Compound	Method	Unit cell volume (Z = 4) [Å³]
T1-pentamolybdenum trisilicide	AM05	447.0